Q: What does DFT-HSE06 give for GaSbS in Pbam?
A: The calculated direct gap Eg^dir is 1.67 eV.